triclinic C₂₆H₂₆Br₂N₂O₃ [No. 2] by DFT (LDA) (remark: doubtful: it includes the strain energy of another functional's geometry) => formation energy -0.1 eV per atom
chalcopyrite BeGeP₂ by DFT (r2SCAN) => formation energy -0.3 eV per atom
Co2GaSe4 [Fd-3m] by DFT (r2SCAN) => formation energy -0.4 eV per atom
Zr4C2O [C2/m] by DFT (r2SCAN) => formation energy -1.4 eV per atom
triclinic Ba7 O32 W8 Zn1 [No. 1], without spin polarization by B3LYP => formation energy -2.8 eV per atom
monoclinic P6 Si4 Sr3 [No. 11] by DFT (r2SCAN) => formation energy -0.8 eV per atom
hexagonal Ag1 As1 Ca1 [No. 186] by vdW-DF2 => formation energy -0.7 eV per atom
Sb4AlN5 [R3m] by DFT-PBEsol (remark: doubtful: two programs disagree under PBEsol) => formation energy 0.3 eV per atom
rhombohedral Be1 Cd1 Mg2 S4 [No. 160] by AM05 (remark: doubtful: it includes the strain energy of another functional's geometry) => formation energy -1.0 eV per atom
Na2HfSi2O7 [P-1] by DFT (r2SCAN) => formation energy -3.0 eV per atom
Li6Ba8Mg2NF23 [Immm] by DFT (r2SCAN) => formation energy -3.7 eV per atom
orthorhombic Al1 Ga1 Pt4 Sc2 [No. 38] by DFT (r2SCAN) => formation energy -1.2 eV per atom